Computed values

ZrAl3-type Pd3In by r2SCAN (remark: without LO-TO splitting) -> highest Γ-point phonon frequency 200 cm-1
orthorhombic Cd2HgZnSe3S (Pmm2, no. 25) by Stillinger-Weber (force field) (remark: without LO-TO splitting) -> highest Γ-point phonon frequency 419 cm-1